Simulation summary

formula; symmetry; case; functional; result
AgAuS2; C2/m; at 600 K; r2SCAN+rVV10; "median heat-carrier speed in the least thermally conductive direction 0.87 km s⁻¹; median relaxation time τ of the heat carriers in the most thermally resistive direction 4.2 ps"
In2MoSbO8; Cmmm; at 600 K; r2SCAN+U; "median phonon group velocity (heat-carrying modes, κ_max direction) 3.2 km s⁻¹; median τ of heat-carrying phonons along the κ_max direction 4.7 ps"
monoclinic AuO; C2/c, no. 15; 300 K; r2SCAN meta-GGA; "median heat-carrier speed in the least thermally conductive direction 0.99 km s⁻¹; median relaxation time τ of the heat carriers in the most thermally resistive direction 29 ps"
hexagonal ordered W0.5Mo0.5Se2; P-6m2, no. 187; 300 K; r2SCAN+rVV10; "median phonon group velocity (heat-carrying modes, κ_max direction) 2.4 km s⁻¹; median τ of heat-carrying phonons along the κ_max direction 43 ps"
tetragonal BiYOS2; P4/nmm, no. 129; 600 K; r2SCAN+rVV10; "median heat-carrier speed in the least thermally conductive direction 2.1 km s⁻¹; median relaxation time τ of the heat carriers in the most thermally resistive direction 19 ps"
monoclinic Al2CaSr2P4; C2/m, no. 12; 600 K; r2SCAN meta-GGA; "median heat-carrier speed in the least thermally conductive direction 2.4 km s⁻¹; median relaxation time τ of the heat carriers in the most thermally resistive direction 5.4 ps"
tetragonal ULaO2Cl2; P4mm, no. 99; 600 K; r2SCAN+U; "median heat-carrier speed in the least thermally conductive direction 1.6 km s⁻¹; median relaxation time τ of the heat carriers in the most thermally resistive direction 5.0 ps"
K2Hf3OF12; R-3m; at 300 K; r2SCAN meta-GGA; "median phonon group velocity (heat-carrying modes, κ_max direction) 2.0 km s⁻¹; median τ of heat-carrying phonons along the κ_max direction 5.3 ps"
triclinic Mo2Cu3O9; P-1, no. 2; 300 K; r2SCAN meta-GGA; median heat-carrier speed in the least thermally conductive direction 0.96 km s⁻¹
monoclinic Bi2Ba2O2Se3; C2/m, no. 12; 600 K; r2SCAN+rVV10; "median phonon group velocity (heat-carrying modes, κ_max direction) 1.3 km s⁻¹; median τ of heat-carrying phonons along the κ_max direction 2.4 ps"
monoclinic BiAlB2O6; C2, no. 5; 300 K; r2SCAN meta-GGA; median speed of heat-carrying phonons 2.7 km s⁻¹
WMo3Te2Se6; P3m1; at 600 K; r2SCAN+rVV10; "median phonon group velocity (heat-carrying modes, κ_max direction) 2.3 km s⁻¹; median τ of heat-carrying phonons along the κ_max direction 16 ps"
monoclinic AlKP4O12; C2/m, no. 12; 300 K; r2SCAN meta-GGA; median speed of heat-carrying phonons 2.2 km s⁻¹
2H-tungsten telluride; -; 300 K; r2SCAN+rVV10; "median heat-carrier speed in the least thermally conductive direction 0.88 km s⁻¹; median relaxation time τ of the heat carriers in the most thermally resistive direction 130 ps"
trigonal RuSrSbO6; P312, no. 149; 300 K; r2SCAN meta-GGA; "median heat-carrier speed in the least thermally conductive direction 1.7 km s⁻¹; median relaxation time τ of the heat carriers in the most thermally resistive direction 13 ps"
rhombohedral BaMg2P2O8; R-3, no. 148; 600 K; r2SCAN meta-GGA; "median heat-carrier speed in the least thermally conductive direction 2.2 km s⁻¹; median relaxation time τ of the heat carriers in the most thermally resistive direction 5.0 ps"
tetragonal Nb21S8; I4/m, no. 87; 300 K; r2SCAN meta-GGA; "median heat-carrier speed in the least thermally conductive direction 2.5 km s⁻¹; median relaxation time τ of the heat carriers in the most thermally resistive direction 19 ps"
orthorhombic GeSeS; Pmm2, no. 25; 300 K; r2SCAN+rVV10; "median heat-carrier speed in the least thermally conductive direction 1.2 km s⁻¹; median relaxation time τ of the heat carriers in the most thermally resistive direction 29 ps"
monoclinic UCs2O2Se2; C2/m, no. 12; 600 K; r2SCAN+rVV10; "median phonon group velocity (heat-carrying modes, κ_max direction) 1.1 km s⁻¹; median τ of heat-carrying phonons along the κ_max direction 3.2 ps"
monoclinic AsP3; Cm, no. 8; 300 K; r2SCAN+rVV10; "median heat-carrier speed in the least thermally conductive direction 1.1 km s⁻¹; median relaxation time τ of the heat carriers in the most thermally resistive direction 31 ps"